Computed values

| crystal | space group | system | theory | remark | result |
|---|---|---|---|---|---|
| LiRhS2 | P-3m1 | +4.5% shear strain between [0001] and [1-100] | r2SCAN meta-GGA | - | softest optical mode frequency at q = 0 (negative if unstable) 136.8 cm⁻¹; mean electronic dielectric constant ε_∞ 11.67; static refractive index n(0) averaged over directions 3.416 |
| CaPd2AsP | I4mm | - | r2SCAN meta-GGA | - | unscreened Drude ħω_p 4.96 eV; minimum Drude plasma frequency over polarization directions 4.38 eV; lowest plasmon excitation energy 14.53 eV; solar-weighted absorptance of an optically thick sample 49 %; luminous transmittance of a 10 nm thick film 37 %; width of the photon-energy range with hyperbolic dispersion 0.11 eV |
| BaAl(BO3)F2 | P63/m | at 600 K | r2SCAN meta-GGA | - | phononic part of the thermal conductivity for heat flow along the crystallographic a axis 1.8 W/m-K; lattice thermal conductivity along the b axis 1.8 W/m-K; c-axis phonon thermal conductivity k_ph 1.3 W/m-K |
| Fe2SrCl8 | #15 | - | r2SCAN+U+rVV10 | - | net spin moment 0.00 μB/atom |
| Ga5PAsSb3 | #160 | biaxially strained by +0.8% in the (10-10) plane | PET-OMAD-S (machine-learned potential) | without LO-TO splitting | highest Γ-point phonon frequency 334 cm⁻¹ |
| Sn2Pb3S4Se | #160 | biaxially strained by +0.8% in the (0001) plane | r2SCAN meta-GGA | doubtful: the cell's symmetry or starting geometry may have kept it from a lower structure | lattice constant c 51.19 angstrom |
| AlK8Sb4 | #227 | - | r2SCAN+rVV10 | - | average volume per atom 39.9 Å^3/atom |
| Rh4Mn3Mg | #47 | - | r2SCAN meta-GGA | - | elastic constant C44 66.7 GPa; elastic constant C55 101 GPa; elastic constant C66 97.5 GPa |
| MoTlRbBr6 | #163 | - | r2SCAN+U+rVV10 | - | magnetic moment on the thallium atom -0.23 μB; magnetic moment on the molybdenum atom 2.22 μB; magnetic moment on the bromine atom -0.08 μB |
| GaGe3N5 | #176 | - | r2SCAN meta-GGA | - | density 5.49 g/cm³; energy relative to competing phases 81 meV atom⁻¹; atomisation energy per atom 4.46 eV atom⁻¹ |
| Ta5V2 | #139 | same cell size and shape as Zr2Ta5 | MGGAC | - | near-Fermi-level density of states (DOS, window half-width ≈ 0.2 eV) 1.509 states/eV per atom |
| OsHfGe | #189 | - | r2SCAN meta-GGA | - | EFG V_zz (Hf) -9.00 ×10²¹ V/m²; magnitude of C_Q(Hf) 733 MHz; highest pure quadrupole resonance frequency of hafnium 156 MHz |
| ZnAuAgGeTe4 | #82 | - | PET-OMAD-S (machine-learned potential) | without LO-TO splitting | highest Γ-point phonon frequency 208 cm⁻¹ |
| C26H36N4O8Zn | P-1 | - | r2SCAN+rVV10 | - | C 2p electron count per atom (filled states) 2.8; centroid of the occupied C 2p PDOS (E_VBM = 0) -4.82 eV; O 2p electron count per atom (filled states) 4.9; centroid of the occupied O 2p PDOS (E_VBM = 0) -3.49 eV |
| Ti4Mg3N7 | #12 | - | r2SCAN meta-GGA | - | net spin moment 0.00 μB/atom |
| non-crystalline WO3 | - | O interstitial (O_{i}), ⟨…⟩ over sites | HSE06 hybrid DFT | this method failed its lab check; a learned potential made the glass; often metastable | (0/-1) level relative to the valence band maximum 2.63 eV; (0/-1) level's depth below the conduction band minimum 1.14 eV |